Simulation summary

Formula, Space group, Functional, Result
Sr2Au4InSn3, P-4m2, r²SCAN, mean Bader atomic volume of strontium 20.4 Å^3; mean Bader atomic volume of gold 28.4 Å^3; mean Bader atomic volume of indium 22.7 Å^3; mean Bader atomic volume of tin 24.3 Å^3
Sc5RhPt2, Pbam, r²SCAN, mean Bader atomic volume of scandium 11.6 Å^3; mean Bader atomic volume of rhodium 32.5 Å^3; mean Bader atomic volume of platinum 32.3 Å^3
ScHf3Rh4, Pmmm, r²SCAN, mean Bader atomic volume of scandium 10.4 Å^3; mean Bader atomic volume of hafnium 13.2 Å^3; mean Bader atomic volume of rhodium 21.7 Å^3
Y(SeO3)F, P21/c, r²SCAN, mean Bader atomic volume of yttrium 12.1 Å^3; mean Bader atomic volume of selenium 13.6 Å^3; mean Bader atomic volume of oxygen 14.1 Å^3; mean Bader atomic volume of fluorine 12.9 Å^3
NbNiRh2, P4/mmm, r²SCAN, mean Bader atomic volume of niobium 12.0 Å^3; mean Bader atomic volume of nickel 11.6 Å^3; mean Bader atomic volume of rhodium 15.7 Å^3
TaNbMo, Fmm2, r²SCAN, mean Bader atomic volume of tantalum 17.4 Å^3; mean Bader atomic volume of niobium 16.5 Å^3; mean Bader atomic volume of molybdenum 17.6 Å^3
iron(III) arsenate (FeAsO4), P3121, r2SCAN+U, mean Bader atomic volume of iron 9.8 Å^3; mean Bader atomic volume of arsenic 7.7 Å^3; mean Bader atomic volume of oxygen 17.7 Å^3
C15H19AuClN3O, P21, r2SCAN+rVV10, mean Bader atomic volume of nitrogen 12.4 Å^3; mean Bader atomic volume of hydrogen 6.6 Å^3; mean Bader atomic volume of gold 33.5 Å^3; mean Bader atomic volume of carbon 9.6 Å^3; mean Bader atomic volume of oxygen 18.9 Å^3; mean Bader atomic volume of chlorine 31.4 Å^3
C2H8Cl3MnN, P21/c, r2SCAN+rVV10, mean Bader atomic volume of nitrogen 10.4 Å^3; mean Bader atomic volume of hydrogen 5.5 Å^3; mean Bader atomic volume of manganese 11.2 Å^3; mean Bader atomic volume of carbon 9.5 Å^3; mean Bader atomic volume of chlorine 30.0 Å^3
GeVSe3, P21/m, r2SCAN+rVV10, mean Bader atomic volume of germanium 15.3 Å^3; mean Bader atomic volume of vanadium 10.7 Å^3; mean Bader atomic volume of selenium 27.5 Å^3
Ca4Pd3, C2/m, r²SCAN, mean Bader atomic volume of calcium 17.1 Å^3; mean Bader atomic volume of palladium 38.1 Å^3
Mn2PuSe4, Cmcm, r²SCAN, mean Bader atomic volume of manganese 11.9 Å^3; mean Bader atomic volume of plutonium 20.9 Å^3; mean Bader atomic volume of selenium 28.0 Å^3